{"compound": "Sn2Sc6O", "space_group": "P-3m1, trigonal", "method": "DFT-r2SCAN", "resistivity from phonons at 300 K (in the basal plane) [μΩ cm]": 69.83, "resistivity from phonons at 300 K (along c) [μΩ cm]": 78.08, "electron-phonon coupling constant λ": 0.442, "electrons' mean free path at 300 K [nm]": 2.746}
{"compound": "MoW2Ta2", "space_group": "I4mm, tetragonal", "method": "DFT-r2SCAN", "resistivity from phonons at 300 K (in the basal plane) [μΩ cm]": 4.333, "resistivity from phonons at 300 K (along c) [μΩ cm]": 6.314, "electron-phonon coupling constant λ": 0.214, "electrons' mean free path at 300 K [nm]": 19.56}
{"compound": "GaTi2N MAX phase", "system": "using the Ti2AlN cell parameters", "method": "DFT-PBEsol", "resistivity from phonons at 300 K (in the basal plane) [μΩ cm]": 20.06, "resistivity from phonons at 300 K (along c) [μΩ cm]": 21.94, "electron-phonon coupling constant λ": 0.239, "electrons' mean free path at 300 K [nm]": 8.656}
{"compound": "HfZrNi4Al2", "space_group": "P-6m2", "method": "DFT-r2SCAN", "resistivity from phonons at 300 K (in the basal plane) [μΩ cm]": 19.67, "resistivity from phonons at 300 K (along c) [μΩ cm]": 29.61, "electron-phonon coupling constant λ": 0.425, "electrons' mean free path at 300 K [nm]": 5.511}
{"compound": "PtSrGe2", "space_group": "R-3m, rhombohedral", "method": "DFT-r2SCAN", "resistivity from phonons at 300 K (in the basal plane) [μΩ cm]": 23.28, "resistivity from phonons at 300 K (along c) [μΩ cm]": 40.22, "electron-phonon coupling constant λ": 0.602, "electrons' mean free path at 300 K [nm]": 7.946}
{"compound": "GaHf2Sb3", "space_group": "P-4m2, tetragonal", "system": "using the Hf2SnSb3 cell parameters", "method": "DFT-PBEsol", "resistivity from phonons at 300 K (in the basal plane) [μΩ cm]": 39.79, "resistivity from phonons at 300 K (along c) [μΩ cm]": 130.0, "electron-phonon coupling constant λ": 0.612, "electrons' mean free path at 300 K [nm]": 4.420}
{"compound": "AlY3N", "space_group": "Pm-3m, cubic", "system": "+1.6% biaxial strain in (111), no Poisson relaxation", "method": "DFT-PBEsol", "resistivity from phonons at 300 K (in the basal plane) [μΩ cm]": 24.92, "resistivity from phonons at 300 K (along c) [μΩ cm]": 24.58, "electron-phonon coupling constant λ": 0.210, "electrons' mean free path at 300 K [nm]": 9.658}
{"compound": "AuBa2", "space_group": "R-3m, rhombohedral", "system": "using the Ba2Pt cell parameters", "method": "DFT-PBEsol", "resistivity from phonons at 300 K (in the basal plane) [μΩ cm]": 60.69, "resistivity from phonons at 300 K (along c) [μΩ cm]": 44.92, "electron-phonon coupling constant λ": 0.454, "electrons' mean free path at 300 K [nm]": 4.164}
{"compound": "NiPdBaSi", "space_group": "R3m, rhombohedral", "system": "using the BaPdNiGa cell parameters", "method": "DFT-PBEsol", "resistivity from phonons at 300 K (in the basal plane) [μΩ cm]": 14.22, "resistivity from phonons at 300 K (along c) [μΩ cm]": 170.4, "electron-phonon coupling constant λ": 0.458, "electrons' mean free path at 300 K [nm]": 5.604}
{"compound": "Cu6AgPt", "space_group": "P4/mmm, tetragonal", "method": "DFT-r2SCAN", "resistivity from phonons at 300 K (in the basal plane) [μΩ cm]": 3.030, "resistivity from phonons at 300 K (along c) [μΩ cm]": 3.062, "electron-phonon coupling constant λ": 0.105, "electrons' mean free path at 300 K [nm]": 40.12}